DFT results

| Formula | Space group | Method | RPBE adsorption energy of O [eV] |
|---|---|---|---|
| Hf6NiSb2 | P-62m | RPBE | -3.19 |